First-principles data

Task: estimate the r²SCAN result for the (001) surface of CrGe2 (Pnma) (8.2 Å film).
Answer: mean density of states in a window of roughly ±0.2 eV centred on EF 0.446 states/eV per atom, DOS spin polarization near EF -1.08 % and largest on-site spin moment 3.433 μ_B

Task: estimate the v2-sregTM result for a (10-10) slab of HfNiAl intermetallic (P-62m) (5.9 Å film).
Answer: mean density of states in a window of roughly ±0.2 eV centred on EF 0.842 states/eV per atom